Simulation summary

r2SCAN run on MnNi5Zn4 (#123) (remark: metallic, and in good metals electrons carry most of the heat) finished: B/G ratio = 2.61, longitudinal acoustic velocity = 5.38 km/s, transverse wave speed cT = 2.71 km/s, average sound speed v_avg = 3.04 km/s, Debye temperature θD = 398 K, κ_min = 1.2 W/(m K)
r2SCAN run on W2MoNiB3 (#63) (remark: metallic, and in good metals electrons carry most of the heat) finished: B/G ratio = 1.60, longitudinal acoustic velocity = 6.98 km/s, transverse wave speed cT = 4.07 km/s, average sound speed v_avg = 4.52 km/s, Debye temperature θD = 619 K, κ_min = 1.8 W/(m K)
r2SCAN run on Ca2ZrNbN4 (#10) (remark: metallic, and in good metals electrons carry most of the heat) finished: B/G ratio = 1.33, longitudinal acoustic velocity = 8.50 km/s, transverse wave speed cT = 5.21 km/s, average sound speed v_avg = 5.75 km/s, Debye temperature θD = 735 K, κ_min = 1.9 W/(m K)
r2SCAN+U run on La2CoCrO6 (#14) finished: B/G ratio = 1.87, longitudinal acoustic velocity = 6.62 km/s, transverse wave speed cT = 3.70 km/s, average sound speed v_avg = 4.12 km/s, Debye temperature θD = 544 K, κ_min = 1.5 W/(m K)
r2SCAN run on FeNi6Au (#123) (remark: metallic, and in good metals electrons carry most of the heat) finished: B/G ratio = 2.31, longitudinal acoustic velocity = 5.44 km/s, transverse wave speed cT = 2.85 km/s, average sound speed v_avg = 3.19 km/s, Debye temperature θD = 420 K, κ_min = 1.2 W/(m K)
r2SCAN run on YSc2Cu4Ge2Si2 (#71) (remark: metallic, and in good metals electrons carry most of the heat) finished: B/G ratio = 1.43, longitudinal acoustic velocity = 6.17 km/s, transverse wave speed cT = 3.71 km/s, average sound speed v_avg = 4.10 km/s, Debye temperature θD = 486 K, κ_min = 1.2 W/(m K)
r2SCAN+rVV10 run on In2S3 (indium(III) sulfide) (#36) finished: B/G ratio = 2.55, longitudinal acoustic velocity = 3.68 km/s, transverse wave speed cT = 1.87 km/s, average sound speed v_avg = 2.09 km/s, Debye temperature θD = 217 K, κ_min = 0.50 W/(m K)
r2SCAN run on La2Ru2Ga3 (P-1) (remark: metallic, and in good metals electrons carry most of the heat) finished: B/G ratio = 3.18, longitudinal acoustic velocity = 4.16 km/s, transverse wave speed cT = 1.96 km/s, average sound speed v_avg = 2.20 km/s, Debye temperature θD = 240 K, κ_min = 0.60 W/(m K)